Computed values

At the HSE06 + spin-orbit coupling level, holes in Ba2TeSe5 (Cm) shows a peak relaxation-time-normalized power factor at 300 K of 16 ×10¹⁰ W/(m K² s), a peak relaxation-time-normalized power factor at 600 K of 41 ×10¹⁰ W/(m K² s) and a peak relaxation-time-normalized power factor at 900 K of 61 ×10¹⁰ W/(m K² s). According to HSE06 + spin-orbit coupling, positive charge carriers (holes) in Cs2Al2Si3O10 (No. 43) has a peak relaxation-time-normalized power factor at 300 K of 7.1 ×10¹⁰ W/(m K² s), a peak relaxation-time-normalized power factor at 600 K of 7.6 ×10¹⁰ W/(m K² s) and a peak relaxation-time-normalized power factor at 900 K of 7.3 ×10¹⁰ W/(m K² s). At the r²SCAN + spin-orbit coupling level, electrons in Ag2HgSnSeS3 (Cm) (remark: The undoped crystal's own electrons and holes change the coefficient by 10 μV/K or more up to 10¹⁸ per cm³ at 600 K and up to 10¹⁹ at 900 K, and the second set's often at heavier doping and lower temperature too. Those values hang on the gap, and on giving electrons and holes the same relaxation time. r2SCAN usually makes a gap too narrow. HSE06 gives these bands a gap of 0.83 eV) shows a peak relaxation-time-normalized power factor at 300 K of 0.95 ×10¹⁰ W/(m K² s), a peak relaxation-time-normalized power factor at 600 K of 2.8 ×10¹⁰ W/(m K² s) and a peak relaxation-time-normalized power factor at 900 K of 5.7 ×10¹⁰ W/(m K² s). According to r²SCAN + spin-orbit coupling, positive charge carriers (holes) in ordered Ba0.75Sr0.25O (No. 221) has a peak relaxation-time-normalized power factor at 300 K of 26 ×10¹⁰ W/(m K² s), a peak relaxation-time-normalized power factor at 600 K of 64 ×10¹⁰ W/(m K² s) and a peak relaxation-time-normalized power factor at 900 K of 100 ×10¹⁰ W/(m K² s).